With DFT-PBEsol, we obtain for B2 YZn (space group Pm-3m) a unit cell volume (Z = 1) of 43.61 Å³.